Within HSE, intermetallic LaCeIr<sub>2</sub>Ga<sub>6</sub> (Amm2) ((001) biaxial strain, ε<sub>∥</sub> = +2%, ε<sub>⊥</sub> = 0) is found to have a D(E) averaged from about 0.2 eV below to about 0.2 eV above E<sub>F</sub> of 0.582 states/eV per atom, an E<sub>strain</sub> of 8.349 meV per atom and an average of the two in-plane principal stresses (tension taken as positive) of 3.308 GPa.

ordered Sr<sub>0.5</sub>Ca<sub>0.5</sub>AuIn (P-3m1) was studied in LDA, where its D(E) averaged from about 0.2 eV below to about 0.2 eV above E<sub>F</sub> equals 0.574 states/eV per atom.

Within HSE12, intermetallic TaMoRuPt (Pmmm) is found to have a D(E) averaged from about 0.2 eV below to about 0.2 eV above E<sub>F</sub> of 0.465 states/eV per atom and an average Fermi velocity of 8.390 10⁵ m/s.

Within HSE, MoS3 (Imma) (+2% biaxial strain in the (001) plane) is found to have a D(E) averaged from about 0.2 eV below to about 0.2 eV above E<sub>F</sub> of 0.494 states/eV per atom, an E<sub>strain</sub> of 9.197 meV per atom and an average of the two in-plane principal stresses (tension taken as positive) of 4.050 GPa.

Within r²SCAN, the lithium iridium lead oxide LiIrPb<sub>2</sub>O<sub>6</sub> (R3) is found to have a D(E) averaged from about 0.2 eV below to about 0.2 eV above E<sub>F</sub> of 0.407 states/eV per atom, a VRH shear modulus G of 35.52 GPa, a Young's modulus (Voigt–Reuss–Hill average) of 91.05 GPa, an elastic constant C<sub>11</sub> of 167.1 GPa, an elastic constant C<sub>12</sub> of 73.01 GPa and an elastic constant C<sub>13</sub> of 39.82 GPa.

the chromium selenide Cr<sub>5</sub>Se<sub>4</sub> (I4/m) was studied in LDA (remark: doubtful: the average over energy may be far from the value at the Fermi level itself, and can even change the other way), where its D(E) averaged from about 0.2 eV below to about 0.2 eV above E<sub>F</sub> equals 0.861 states/eV per atom.

the copper tin bismuth antimonide CuSnBiSb (Pm) was studied in r²SCAN, where its D(E) averaged from about 0.2 eV below to about 0.2 eV above E<sub>F</sub> equals 0.334 states/eV per atom.

Within r²SCAN, V2Pd (P4/nmm) is found to have a D(E) averaged from about 0.2 eV below to about 0.2 eV above E<sub>F</sub> of 0.871 states/eV per atom.